DFT results

Co₂GaSbTa₂ (I4̄2d, no. 122) was studied in r2SCAN, where its ∂Eg/∂p equals 4.2 meV/GPa, its theoretical volumetric deformation potential of the energy gap equals -0.78 eV, its theoretical dE_g^dir/d ln V equals -0.78 eV and its B equals 188 GPa.

BiIn₂Te₄ (P4/nnc, no. 126) was studied in r²SCAN+rVV10, where its indium 5p occupation number per atom equals 1.7, its tellurium 5s occupation number per atom equals 1.8, its occupied Te 5s band center relative to the valence band maximum equals -10.62 eV, its tellurium 5p occupation number per atom equals 4.3 and its occupied Te 5p band center relative to the valence band maximum equals -2.10 eV.

C12H12N2O6 (P-1) was studied in r²SCAN+rVV10, where its average electron effective mass equals 4.00 m_0.

As₂BrClMg₂S₄ (Cm, no. 8) was studied in vdW-DF-cx, where its volume per atom equals 21.2 Å3/atom.

Ti3Ru4Si (R-3m) was studied in r2SCAN, where its CIELAB lightness L* equals 81, its a* value equals 1, its b* value equals 1 and its chroma in the CIE L*a*b* colour space equals 1.

An O monovacancy (VO) in CN₂OSr₂ (R3̄m, no. 166) (in the growth that favours it most) was studied in r²SCAN with HSE06 band edges (remark: further charges may be stable), where its E_form (EF at midgap) equals 0.06 eV.

The (101) surface of Ir3Ge (I4/mcm) (8.8 Å film) was studied in PET-OMat-S (machine-learned potential), where its surface formation energy equals 1.73 J m-2.

GaInSrZn₂ (100) (I4mm, no. 107) (4.4 Å film) was studied in r2SCAN, where its near-Fermi-level density of states (DOS, window half-width ≈ 0.2 eV) equals 0.564 states/eV per atom.

F₂O₆P₂Ti (P3̄, no. 147) was studied in r²SCAN+rVV10, where its lattice vibrational free energy at 50 K equals 93 meV atom⁻¹, its lattice vibrational free energy at 100 K equals 91 meV atom⁻¹, its lattice vibrational free energy at 200 K equals 84 meV atom⁻¹, its lattice vibrational free energy at 298 K equals 70 meV atom⁻¹, its lattice vibrational free energy at 600 K equals -4 meV atom⁻¹ and its lattice vibrational free energy at 1000 K equals -152 meV atom⁻¹.

Within PET-OMat-S (machine-learned potential), Cr₆Hf₂Ta₃Zr (Cmmm, no. 65) is found to have a lowest optical-branch frequency at the BZ center (negative for an imaginary mode) of 85.04 cm⁻¹.

F on O's site in Sr2GaTaO6 (I4/m) (site 8h at 0.22 0.28 0, in the growth that favours it most) was studied in r²SCAN with HSE06 band edges (remark: further charges may be stable), where its E_form (EF at midgap) equals 0.29 eV.

A Cd monovacancy (VCd) in Al₄As₄CdSe (R3m, no. 160) (in the growth that favours it most) was studied in r²SCAN with HSE06 band edges (remark: further charges may be stable), where its E_form (EF at midgap) equals 1.12 eV.